Computed values

Within DFT (r2SCAN), W2Mo2Si5Ge3 (I4mm) is found to have a theoretical E_gap of 0.00 eV.